Simulation summary

InPd2Mg2 (space group P4/mbm, No. 127) | PBEsol, quasi-harmonic to first order, at constant pressure | isobaric heat capacity C_p at room temperature (PBEsol) 122.5 J/(mol K)